formula & symmetry & system & theory & result \\
\hline
SrMgSbF & P4/nmm & fluorine-on-antimony antisite & r2SCAN with HSE06 band edges & unpaired electrons (charge +2) 0.00; unpaired electrons (charge +1) 1; unpaired electrons (charge 0) 0.00 \\
Cs$_2$PuI$_4$Br$_2$ & C2/m & - & r2SCAN+U & nearest neighbours (Pu–Br) 2.75 Å; nearest neighbours (Pu–I) 3.01 Å; nearest neighbours (Cs–Br) 3.76 Å \\
Pb$_2$ZnMoO$_6$ & Imm2 & - & r2SCAN+U & theoretical least direct gap 2.86 eV \\
perovskite EuPdH$_3$ (111) surface & - & terminated by a half layer of Pd, with EuH$_3$ beneath & r²SCAN & tensile surface stress averaged over directions 0.7 N/m \\